Simulation summary

1. SrBe₂PAs in #107: GGA-PBEsol frequency of the lowest Γ-point optical mode (negative values denote imaginary frequencies) 94.50 1/cm
2. Y₄GaCTe in #63: r²SCAN mean ε2 over 800–2500 nm (interband only, no Drude term) 23
3. Pd5Cu7 in C2/m: r²SCAN optical dielectric constant (real part, 633 nm) -9.5, optical dielectric constant (imaginary part, 633 nm) 17
4. HgZnGeS₄ in #82: r2SCAN+rVV10 ρ 4.87 g/cm3, energy relative to competing phases 10 meV per atom, cohesive energy per atom 3.19 eV/atom
5. LiNb₃O₈ in #14: r²SCAN (remark: without LO-TO splitting) top zone-centre optical mode 902 1/cm
6. Hf2Ti2As in P-3m1: HSE frequency of the lowest Γ-point optical mode (negative values denote imaginary frequencies) 80.75 1/cm
7. Cs₂U₃PuO₁₂ in #166: r²SCAN net spin moment 0.2 μB per atom
8. Sc₂GeTe₄ in #12: r2SCAN+rVV10 modulus of elasticity in shear 25 GPa, Young's modulus E 63 GPa